Formula	Symmetry	Theory	Remark	Energy to release solid Se [eV per Se atom]
SrGa2Se4	Cccm	r2SCAN	the crystal is unstable	1.13